Compound & Symmetry & Method & Remark & Result \\
\hline
CrWMo2O6 & R3 & r2SCAN+U & - & computed min. direct gap 2.36 eV \\
zinc aluminum sulfide (Zn3Al2S6) & R3, No. 146 & r2SCANh & - & computed min. direct gap 3.82 eV; ρ 3.23 g/cm3; formation energy ΔE_cp relative to the most competing phases 26 meV per atom \\
potassium chromium fluoride (KCr2F7) & Imma, No. 74 & r2SCAN+U & - & computed min. direct gap 2.32 eV \\
cesium erbium chloride (CsEr2Cl7) & C2, No. 5 & HSE06 & 4f levels left out & computed min. direct gap 5.88 eV \\
Zr2CO2 & R-3m, No. 166 & HSE06 & - & computed min. direct gap 2.71 eV \\
KPaSe3 & Pm-3m & HSE06 & - & computed min. direct gap 1.61 eV \\
intermetallic LiSrBi & F-43m, No. 216 & r2SCAN+rVV10 & - & computed min. direct gap 1.70 eV \\
NiO(OH) & Pmn21 & HSE06 & - & computed min. direct gap 1.10 eV \\